RbTl2TaI8 [P2/m]
functional: r2SCAN+rVV10
main component V_zz of the EFG tensor at Ta: -9.64 ×10²¹ V/m²
asymmetry parameter η of the Ta EFG tensor: 0.08
absolute value of the nuclear quadrupole coupling constant of tantalum: 739 MHz
maximum tantalum nuclear quadrupole resonance (NQR) frequency: 158 MHz

TaNb₃V [C2/m]
functional: r2SCAN meta-GGA
absolute value of the nuclear quadrupole coupling constant of vanadium: 0.751 MHz
maximum vanadium nuclear quadrupole resonance (NQR) frequency: 0.161 MHz

Zr₂FeIr [P4/mmm], parallel spins
functional: r2SCAN meta-GGA
density of states within about 0.4 eV of the Fermi energy: 0.718 states/eV per atom
spin polarization near the Fermi level: -7.56 %
maximum spin magnetic moment on a single atom: 2.299 μB

ScWO₄(111) surface [Cmmm], top layer 2 O, then ScW
functional: r2SCAN+U
offset of occupied surface levels above the VB edge: 0.16 eV
tensile surface stress τ averaged over in-plane directions: 1.1 N/m

film of P4/nmm ThOTe (001) on Fd3̄m Si (100)
functional: r2SCAN+rVV10
minimum atom–atom distance between film and substrate: 2.60 Å
interface dipole potential: -0.23 eV

Rb₆Ba₄Cu₁₂Se₁₃ [Im3̄]
functional: r2SCAN+rVV10
m*_DOS (electrons): 0.21 mₑ
effective density of states at the conduction band edge at room temperature: 2.4e+18 cm^-3
energy separation to the next conduction band: 1.29 eV
hole effective mass: 4.2 mₑ
m*_DOS,h: 6.2 mₑ
effective valence band density of states (300 K): 3.9e+20 cm^-3

SnS [Amm2]
functional: rVV10
density of states within about 0.4 eV of the Fermi energy: 0.060 states/eV per atom

Ba₂EuCl₇ [P2₁/c]
functional: HSE06 hybrid DFT
theoretical minimum direct energy gap: 1.98 eV